First-principles data

HfMn8Ca8Si7O32 (Cm, monoclinic) was studied in HSE06, where its energy of formation equals -2.8 eV per atom. Within PBEsol, TiSiC2 (P-4m2, tetragonal) is found to have a hole mass (harmonic mean over directions) of 1.182 m_e, a shear modulus (Hill average) of 57.26 GPa, a Young's modulus (Hill average) of 156.0 GPa, an elastic constant C11 of 357.9 GPa and an elastic constant C12 of 67.38 GPa.